Simulation summary

* L12-ordered Pt3Cr: LDA unit cell volume (Z = 1) 56.33 Å³
* HgZr5 (space group P4/mmm, tetragonal): TPSS unit cell volume (Z = 1) 134.1 Å³, volume per atom 22.34 Å³